Calculations on B2AsP (P-4m2) with Slack's formula on r²SCAN's elastic constants yield a κ_lat at 300 K from Slack's equation of 185.6 W/m·K.